When MgCd2ZnTe4 [I-4] is calculated with MPB, on r2SCAN+rVV10 with the gap of HSE06, the least pitch of two waveguides at 1310 nm is 1295 nm.